DFT results

crystal & symmetry & method & remark & total magnetic moment [μB/formula unit] \\
\hline
CsMn2NbWSi8O24 & #3 & r²SCAN & the magnetic order is undecided & 0.00 \\
rock-salt LaS & Fm-3m & r²SCAN & - & 0.00 \\